DFT results

Crystal; Method; Electron barrier from the lower sheet into the upper [eV]
2D heterostructure PtO2/HfNCl; r2SCAN+rVV10 with HSE06 band edges; -0.738
2D heterostructure Sb2Te3/PtSTe; r2SCAN+rVV10 with HSE06 band edges; -0.626